| crystal | symmetry | case | theory | range of ¹²¹Sb isomer shifts across sites [mm/s] | ¹²¹Sb quadrupole coupling constant [mm/s] |
|---|---|---|---|---|---|
| Zn₂TlSb₂ | #108 | element: Sb | r2SCAN | 0.00 | 3.68 |